formula  symmetry  method  result
TlV2Cl8  P-1  DFT-r2SCAN  conventional cell volume (11 atoms) 277.6 Å³
Ca₄K₂RbCsAs₄  I4mm  DFT-r2SCAN  unit cell volume 838.1 Å³; number of formula units Z 2
CsF2  I4/mmm  PET-MAD-S 1.6 (machine-learned potential)  unit cell volume 133.2 Å³; number of formula units Z 2
ScInCu₂O₄  P3̄1m  MACE-MPA-0+D3(BJ) (machine-learned potential)  unit cell volume 323.1 Å³; number of atoms in the cell 24; volume per atom 13.46 Å³
V₄SrO₁₀  P1̄  DFT-r2SCAN  volume of the conventional unit cell (Z = 2) 383.1 Å³
Sr2Au4AgSn3  P-4m2  PET-OMat-S (machine-learned potential)  unit cell volume 253.6 Å³; number of atoms in the cell 10
Sr7CrTa4V4O24  Pc  r²SCAN+U  volume of the unit cell 1000 Å³; number of atoms in the cell 80
AlNiSc  P6̄2m  DFT-r2SCAN  unit-cell volume (9 atoms) 141.3 Å³
Zr3C2N  P6322  MACE-MPA-0 (machine-learned potential)  cell volume V 152.8 Å³; number of atoms in the cell 12
Ta₂LuScO₈  Imm2  SevenNet-0 (machine-learned potential)  cell volume V (24 atoms) 301.6 Å³
SnHfSi₂O₈  P2  DFT-r2SCAN  unit cell volume 131.0 Å³; number of formula units Z 1; volume per atom 10.92 Å³
Si  -  revTPSS  unit-cell volume (8 atoms) 160.9 Å³; volume per atom 20.11 Å³
NaCuCdS2  P3m1  DFT-PBEsol  volume of the unit cell 98.10 Å³; number of formula units Z 1; volume per atom 19.62 Å³
ScTlCs₂Cl₆  P4/mmm  DFT-r2SCAN  conventional cell volume 336.5 Å³; number of formula units Z 1
BiY₃S₆  C2/m  r²SCAN+rVV10  conventional cell volume (40 atoms) 1041 Å³
LiAsO3  R-3c  SevenNet-l3i5+D3(BJ) (machine-learned potential)  unit cell volume (hexagonal axes) 324.7 Å³; number of atoms in the cell 30